Calculated properties

Rb2O (P-6) by DD-r2SCANH with spin-orbit coupling -> computed bandgap energy 4.24 eV
Ni2P3S (P-1) by HSE06 -> computed bandgap energy 1.24 eV